First-principles data

DFT (r2SCAN) predicts that Mn4Co2Po (No. 63) has a magnetisation μ0M in r2SCAN of 0.00 T.